Calculations on (C₆H₄S₄)(C₆O₂I₄) in P-1 with r2SCAN+rVV10 yield a site moments (O) of 0.09 μB.
With r²SCAN, we obtain for Pu₂Tc₂Ge₂C in C2/m a sizes of spin moments (with spin-orbit coupling, Pu) of 4.39 μB.
Calculations on BaVO₂(SeO₃)F in Pbca with r²SCAN yield an elastic constant (C11) of 81.6 GPa, an elastic constant (C12) of 24.9 GPa, an elastic constant (C13) of 28.2 GPa, an elastic constant (C22) of 79.3 GPa, an elastic constant (C23) of 34.0 GPa and an elastic constant (C33) of 59.3 GPa.
With r²SCAN, we obtain for Ti3In2Ga in Cmmm a field gradient Vzz (In) of -14.0 ×10²¹ V/m², a field gradient's asymmetry (In) of 0.09, a quadrupole coupling size (In) of 262 MHz, a highest NQR line (In) of 43.7 MHz, a field gradient Vzz (Ga) of -7.73 ×10²¹ V/m² and a field gradient's asymmetry (Ga) of 0.09.
Calculations on AcScPuO₆ in P-31c with r2SCAN+U yield a field gradient Vzz (O) of 3.30 ×10²¹ V/m², a field gradient's asymmetry (O) of 0.40, a quadrupole coupling size (O) of 2.04 MHz and a highest NQR line (O) of 0.594 MHz.
Calculations on HfTi₂InN in P4/mmm with r²SCAN yield an electrons per atom (filled shells, In 5p) of 2.6, a band centre from the Fermi level (filled shells, In 5p) of -2.83 eV, an electrons per atom (filled shells, N 2p) of 4.1 and a band centre from the Fermi level (filled shells, N 2p) of -5.49 eV.
With r2SCAN+SOC, we obtain for NaSrP in P-62m a undoped conductivity over relaxation time (a, 900 K) of 3.7e-05 ×10¹⁸ per Ω m s and a undoped conductivity over relaxation time (c, 900 K) of 0.00021 ×10¹⁸ per Ω m s.
With r2SCAN+rVV10 shifted to the HSE06 gap, we obtain for Ca(SH)Cl in C2/m a refractive index at 589 nm (perpendicular to the bc plane) of 1.76, a refractive index at 589 nm (along b) of 1.77 and a refractive index at 589 nm (along c) of 1.77.